[WC] monoclinic Ca9Ag18Cd2Ga16 (Cm), dopant pair: middle (remark: doubtful: it includes the strain energy of another functional's geometry): E(pair) − E(isolated defects) = 0.026 eV